First-principles data

DFT-r2SCAN predicts that tetragonal ZnP2 has a volume of the conventional unit cell (Z = 8) of 471.8 Å³ and a volume per atom of 19.66 Å³.
PET-MAD-S 1.6 (machine-learned potential) gives NaLi3Be2TeS3 (space group Cm) a unit-cell volume of 368.3 Å³ and a number of formula units Z of 2.
SevenNet-l3i5 (machine-learned potential) gives WGeSi (space group I4mm) a conventional cell volume (Z = 2) of 86.98 Å³ and a volume per atom of 14.50 Å³.
DFT-PBEsol gives L12 TaRh3 (space group Pm-3m) a conventional cell volume (4 atoms) of 56.88 Å³.
DFT-PBE predicts that AlGaAs2 (space group P3m1) has a unit-cell volume of 94.53 Å³ and a number of formula units Z of 1.
DFT-r2SCAN gives AuIn (space group I4_1/amd) a unit cell volume (Z = 4) of 162.6 Å³.
PBEsol+D3 predicts that Zn4SSeTe2 (space group P-42m) has a unit cell volume of 187.6 Å³ and a number of formula units Z of 1.
r2SCAN+rVV10 gives graţianite (Bi2MnS4) a unit cell volume (Z = 4) of 653.2 Å³.
GFN1-xTB (tight binding) gives gamma-CuI (space group F-43m) a unit cell volume of 237.5 Å³ and a number of formula units Z of 4.
PET-OMAD-S (machine-learned potential) predicts that Ag2SiSe3 (space group Cmc2_1) has a unit cell volume of 573.8 Å³, a number of formula units Z of 4 and a volume per atom of 23.91 Å³.
DFT-PBEsol predicts that KRb2Ti3P3Br6 (space group P-62m) has a volume of the conventional unit cell (15 atoms) of 427.9 Å³.
DFT (LDA) predicts that Ca6SnO8 (space group Fm-3m) has a cell volume (Z = 4) of 825.1 Å³ and a volume per atom of 13.75 Å³.